Within a photodiode's simulation (drift-diffusion, with HSE06's gap and AMSET on r2SCAN's bands), ScIn3S6 (I4_1/amd) (wavelength: 580, thickness: 500, diameter: 5, bias: 0, gap: HSE06, bands: semilocal) is found to have a photodiode 3 dB bandwidth of 5.29 GHz, a quantum efficiency at a wavelength of 580 nm of 23 %, an efficiency-bandwidth product of 1.23 GHz and a saturation current density J_sat of 1410.6 A/cm².
SrP2 (P2_1/c) was studied in a photodiode's simulation (drift-diffusion, with HSE06's gap and carriers and r2SCAN+rVV10's spectrum) (remark: for evenly absorbed light, since the calculation absorbs none), where its photodiode 3 dB bandwidth equals 7.55 GHz and its saturation current density J_sat equals 3410.8 A/cm².
Mg2ZnO3 (P-3m1) was studied in a photodiode's simulation (drift-diffusion, with HSE06's gap and AMSET on r2SCAN's bands), where its photodiode 3 dB bandwidth equals 16.28 GHz, its efficiency-bandwidth product equals 16.28 GHz, its saturation current density J_sat equals 2748.2 A/cm² and its quantum efficiency at a wavelength of 193 nm equals 100 %.
Within a photodiode's simulation (drift-diffusion, with HSE06's gap and carriers and r2SCAN's spectrum), CuHg2AlS4 (I-42m) (wavelength: 940, thickness: 600, diameter: 5, bias: 1.2, gap: HSE06, bands: hse06) (remark: for evenly absorbed light, since the calculation absorbs none) is found to have a photodiode 3 dB bandwidth of 1.24 GHz and a saturation current density J_sat of 501.7 A/cm².